Computed values

crystal  space group  functional  result
Eu-Pd-In compound EuPdIn$_{2}$  Cmcm, No. 63  PBEsol  current weighted mean free path at 300 K 9.0 nm; currents spin polarisation towards the majority -15 %
manganese aluminum germanide (Mn$_{3}$Al$_{2}$Ge)  Cmmm, No. 65  PBEsol  current weighted mean free path at 300 K 4.5 nm; size of the currents spin polarisation 0.0 %
tau-manganese aluminum  P4/mmm, No. 123  PBEsol  current weighted mean free path at 300 K 11 nm; size of the currents spin polarisation 0.0 %